Q: What does r²SCAN+rVV10 give for CuAu-ordered CuInS2 (P-4m2)?
A: The total magnetic moment is 0.00 μB per formula unit.